AgAt [F-43m] | r2SCAN+rVV10 | total magnetic moment per atom: 0.0 μ_B/atom